Computed values

formula, space group, functional, remark, result
RbPaF6, "Cmme, No. 67", r²SCAN+rVV10, -, conventional cell volume 558.1 Å³; number of formula units Z 4
CdAu2Sn, Fm-3m, HISS+SOC, -, unit cell volume (Z = 4) 321.3 Å³
ordered Cd0.5Hg0.5Se, "P3m1, No. 156", optB88-vdW, -, volume of the conventional unit cell 122.5 Å³; number of atoms in the cell 4
ZnGaAlTe2Se2, "P1, No. 1", r²SCAN+rVV10, -, volume of the unit cell 189.0 Å³; number of formula units Z 1
Li2Ru12Rh3Pd3, "P-6m2, No. 187", DFT-r2SCAN, -, unit cell volume 272.2 Å³; number of atoms in the cell 20
Sc2H, P-3m1, DFT-PBE, -, conventional cell volume 103.3 Å³; number of formula units Z 2
Sr2Th3Si3C, "P63/mcm, No. 193", DFT-r2SCAN, -, cell volume 463.9 Å³; number of formula units Z 2; volume per atom 25.77 Å³
LuPdGa2, Cmmm, PET-OMAD-S (machine-learned potential), doubtful: it relaxed to a cell whose proportions differ from the given one's by over 8%, conventional cell volume 290.2 Å³; number of atoms in the cell 16
Be13SnTe14, "P3m1, No. 156", r²SCAN+rVV10, -, cell volume V 649.0 Å³; number of atoms in the cell 28
TbTe2, "P4/nmm, No. 129", SevenNet-0 (machine-learned potential), -, unit-cell volume (Z = 2) 176.5 Å³
Na2Bi, "Immm, No. 71", DFT-r2SCAN, -, unit cell volume 167.9 Å³; number of formula units Z 2
B6N3Sb2P, "P31m, No. 157", DFT-PBE, -, cell volume V (12 atoms) 131.2 Å³